C18H3BF12 in #41 was studied in r2SCAN+rVV10, where its E_above_hull equals 436 meV/atom, its cohesive energy (E_coh) equals 5.45 eV per atom and its density ρ equals 1.99 g/cm³. Within r²SCAN, KEuC2O6 in #15 is found to have an E_above_hull of 0.0 meV/atom, a cohesive energy (E_coh) of 5.67 eV per atom and a density ρ of 3.83 g/cm³. Within r²SCAN, TlPbO5As in #15 is found to have an E_above_hull of 0.0 meV/atom, a cohesive energy (E_coh) of 3.99 eV per atom, a density ρ of 7.88 g/cm³ and a formation energy with SOC of -1.187 eV per atom. MgCaSr2Se4 in #10 was studied in r2SCAN+rVV10, where its E_above_hull equals 49 meV/atom, its cohesive energy (E_coh) equals 4.44 eV per atom and its density ρ equals 4.33 g/cm³.